{"compound": "SnPtO₄", "space_group": "No. 10", "method": "MACE-MPA-0 (machine-learned potential)", "remark": "doubtful", "cell volume V (6 atoms) [Å³]": 72.27}
{"compound": "SiGe", "space_group": "No. 164", "method": "DFT-PBEsol", "cell volume V [Å³]": 169.8, "number of formula units Z": 4}
{"compound": "Cr₄Mg", "space_group": "No. 87", "method": "DFT-PBEsol", "cell volume V (Z = 2) [Å³]": 122.8}
{"compound": "ordered LaAs₀.₈Sb₀.₂", "space_group": "No. 71", "method": "DFT-r2SCAN", "cell volume V [Å³]": 616.9, "number of atoms in the cell": 20, "volume per atom [Å³]": 30.85}
{"compound": "FePo2", "space_group": "P-3m1", "method": "r2SCAN+rVV10", "cell volume V [Å³]": 82.29, "number of atoms in the cell": 3}
{"compound": "AlGa₂B₂P₅", "space_group": "No. 44", "method": "DFT-HSE06", "cell volume V [Å³]": 329.7, "number of atoms in the cell": 20}
{"compound": "Hf3IrAu2Al3", "space_group": "P-62m", "method": "DFT-r2SCAN", "cell volume V (Z = 1) [Å³]": 159.0}
{"compound": "HgSn₄Se₄", "space_group": "No. 12", "method": "r2SCAN+rVV10", "cell volume V (18 atoms) [Å³]": 517.3}
{"compound": "BaTiIrGa", "space_group": "No. 216", "method": "SevenNet-l3i5 (machine-learned potential)", "cell volume V (Z = 4) [Å³]": 304.0}
{"compound": "TiSnO₄", "space_group": "No. 65", "method": "DFT (LDA)", "cell volume V [Å³]": 131.0, "number of formula units Z": 2}
{"compound": "NaLiNb2O6", "space_group": "R3", "method": "PET-OMAD-S+D3(BJ) (machine-learned potential)", "cell volume V (hexagonal axes) [Å³]": 332.4, "number of formula units Z": 3}
{"compound": "monoclinic magnesium pyroborate", "method": "DFT-r2SCAN", "cell volume V (36 atoms) [Å³]": 342.4}
{"compound": "Ga₄TeSeS₂", "space_group": "No. 6", "method": "DFT-PBEsol", "cell volume V (8 atoms) [Å³]": 204.8, "volume per atom [Å³]": 25.60}
{"compound": "Ca₃Ni₆PtC₂", "space_group": "No. 166", "method": "DFT-r2SCAN", "cell volume V (hexagonal axes) [Å³]": 482.0, "number of atoms in the cell": 36, "volume per atom [Å³]": 13.39}
{"compound": "InGaAlAs₃", "space_group": "No. 156", "method": "PET-MAD-S 1.6 (machine-learned potential)", "cell volume V (6 atoms) [Å³]": 148.2}
{"compound": "MgCd₄S₂Se₃", "space_group": "No. 160", "method": "vdW-DF3-opt1", "cell volume V (hexagonal axes) [Å³]": 798.0, "number of formula units Z": 3}
{"compound": "La₃In₂", "space_group": "No. 139", "method": "DFT-r2SCAN", "cell volume V (Z = 2) [Å³]": 319.8}
{"compound": "Rh3O5(OH)", "space_group": "Pmn21", "method": "DFT-r2SCAN", "cell volume V [Å³]": 189.6, "number of atoms in the cell": 20, "volume per atom [Å³]": 9.480}
{"compound": "V₄Mo", "space_group": "No. 166", "method": "DFT-r2SCAN", "cell volume V (hexagonal axes) [Å³]": 205.3, "number of formula units Z": 3}
{"compound": "Ru₂Al₃", "space_group": "No. 139", "method": "PET-MAD-S 1.6 (machine-learned potential)", "cell volume V (Z = 2) [Å³]": 135.7, "volume per atom [Å³]": 13.57}
{"compound": "YScAg₄", "space_group": "No. 12", "method": "SG4", "cell volume V (Z = 2) [Å³]": 231.9}
{"compound": "Ga₂Al₃As₅", "space_group": "No. 119", "method": "rVV10", "cell volume V [Å³]": 481.5, "number of formula units Z": 2}
{"compound": "SrHgCdF₆", "space_group": "No. 44", "method": "r2SCAN+rVV10", "cell volume V [Å³]": 256.5, "number of atoms in the cell": 18}
{"compound": "Ca3SiO", "space_group": "Imma", "method": "DFT-PBEsol", "cell volume V (Z = 4) [Å³]": 404.6}
{"compound": "Ag₇Bi₈As₉", "space_group": "No. 6", "method": "r2SCAN+rVV10", "cell volume V [Å³]": 1751, "number of atoms in the cell": 72, "volume per atom [Å³]": 24.32}
{"compound": "Cu₅Ag", "space_group": "No. 187", "method": "vdW-DF", "cell volume V (6 atoms) [Å³]": 83.76}
{"compound": "RbAuPo", "space_group": "No. 194", "method": "DFT-r2SCAN", "cell volume V [Å³]": 217.9, "number of atoms in the cell": 6}
{"compound": "AgAl₅", "space_group": "No. 12", "method": "r2SCAN-L", "cell volume V (Z = 2) [Å³]": 194.4}
{"compound": "Ca2NiAl4Si2", "space_group": "I4/mmm", "method": "DFT-r2SCAN", "cell volume V (18 atoms) [Å³]": 335.0}
{"compound": "strontium disulfide", "space_group": "No. 127", "method": "DFT-r2SCAN", "cell volume V (6 atoms) [Å³]": 146.0}
{"compound": "Mg6MnAs2", "space_group": "P3", "method": "MACE-MPA-0 (machine-learned potential)", "cell volume V (18 atoms) [Å³]": 369.1, "volume per atom [Å³]": 20.51}
{"compound": "MgGa2SnAs4", "space_group": "I-42m", "method": "optB86b-vdW", "cell volume V (Z = 2) [Å³]": 409.1, "volume per atom [Å³]": 25.57}